DFT results

Pd6Ca5Ge6 (space group Im-3m) / DFT-r2SCAN / net moment per formula unit: 0.00 μB